Simulation summary

Crystal & Space group & Method & Remark & Result \\
\hline
amorphous Al39Si31Hf21Zr9 oxide & - & r2SCAN+rVV10 & a learned potential made the glass & material density 4.59 g/cm3 \\
trigonal CsK$_5$Bi$_2$ & P3m1, no. 156 & r2SCAN meta-GGA & - & D$_{calc}$ 3.260 g/cm3; average nearest-neighbor distance 3.651 Å; lattice parameter a 6.231 Å; cell length c 11.31 Å; average K-site bond length (first coordination sphere) 3.937 Å \\
Ba2RhAu3In4 & P-4m2 & r2SCAN meta-GGA & - & D$_{calc}$ 9.24 g/cm3 \\
orthorhombic W$_3$MoSi$_2$ & Fmm2, no. 42 & r2SCAN meta-GGA & - & D$_{calc}$ 13.48 g/cm3; average nearest-neighbor distance 2.517 Å; lattice parameter a 4.904 Å; unit cell dimension b 8.407 Å; cell length c 8.408 Å; mean bond length between the W site and its 15 nearest neighbours 2.913 Å \\
melt-quenched amorphous Zr$_{0.59}$Al$_{0.24}$Hf$_{0.17}$O$_{1.49}$N$_{0.26}$ & - & r2SCAN+rVV10 & a learned potential made the glass & material density 5.821 g/cm3; E 151.682 GPa; mean cationic coordination number ⟨CN⟩ 5.861; average bond length 2.078 Å; formation energy E$_f$ -3.248 eV/atom \\
Cs3Ti2Br9 & Cmc21 & r2SCAN+U+rVV10 & - & D$_{calc}$ 4.33 g/cm3 \\
orthorhombic Zr$_2$TiNbSb$_2$ & Immm, no. 71 & r2SCAN meta-GGA & - & D$_{calc}$ 7.54 g/cm3; cohesive energy 5.29 eV/atom; total density of states (TDOS) at E$_F$ 0.47 per eV per atom \\
monoclinic CoNbTe$_2$ & P2$_1$/c, no. 14 & r2SCAN+rVV10 & - & D$_{calc}$ 7.41 g/cm3; energy relative to the most stable decomposition products 77 meV per atom; cohesive energy 4.57 eV/atom; total density of states (TDOS) at E$_F$ 0.47 per eV per atom \\